Simulation summary

Task: estimate the PBEsol+DMFT result for Nb2WSi3C6 [P3m1].
Answer: Sommerfeld coefficient 10.31 mJ/(mol K²)

Q: What does PBEsol+DMFT give for Zr3CoSi3 [C2/m]?
A: The Sommerfeld coefficient is 13.895 mJ/(mol K²).

Task: estimate the PBEsol+DMFT result for the (1 0 0) SmTiGe surface [I4/mmm] (4.0 Å film).
Answer: Sommerfeld coefficient 17.949 mJ/(mol K²)

Task: estimate the PBEsol+DMFT result for VWO5 [Amm2] (on the lattice of RuWO5).
Answer: Sommerfeld coefficient 59.206 mJ/(mol K²)

Q: What does PBEsol+DMFT give for Nb5Se2 [I4/mmm]?
A: The Sommerfeld coefficient is 12.901 mJ/(mol K²).

Task: estimate the PBEsol+DMFT result for MoGeO2 [P3m1].
Answer: Sommerfeld coefficient 3.948 mJ/(mol K²)

Q: What does PBEsol+DMFT give for a thin (0001)-oriented layer of titanium digermanide (TiGe2) (about 11 Å thick, with Hf for the outermost Ti)?
A: The Sommerfeld coefficient is 3.531 mJ/(mol K²).

Task: estimate the PBEsol+DMFT result for Ru3Pt2NiAl2 [P4/mmm].
Answer: Sommerfeld coefficient 20.152 mJ/(mol K²)

Task: estimate the PBEsol+DMFT result for IrRuSi2 [Pmn21].
Answer: Sommerfeld coefficient 2.720 mJ/(mol K²)

Task: estimate the PBEsol+DMFT result for Ti3IrN [Pm-3m].
Answer: Sommerfeld coefficient 8.825 mJ/(mol K²)

Q: What does PBEsol+DMFT give for CoPdZrSi2 [F222]?
A: The Sommerfeld coefficient is 10.295 mJ/(mol K²).

Q: What does PBEsol+DMFT give for MgVIrZn [F-43m]?
A: The Sommerfeld coefficient is 1.036 mJ/(mol K²).

Q: What does PBEsol+DMFT give for Co3PtCu [R3m] (at 2.5 GPa)?
A: The Sommerfeld coefficient is 96.20 mJ/(mol K²).

Task: estimate the PBEsol+DMFT result for Nb2Co7 [C2/m] (at 15 GPa).
Answer: Sommerfeld coefficient 48.375 mJ/(mol K²)

Task: estimate the PBEsol+DMFT result for Co5Ni3 [Cmmm] (+1.5% uniaxial strain along [100]).
Answer: Sommerfeld coefficient 165.36 mJ/(mol K²)

Task: estimate the PBEsol+DMFT result for VRh [Cmmm] (+1.5% biaxial strain in the (100) plane).
Answer: Sommerfeld coefficient 5.820 mJ/(mol K²)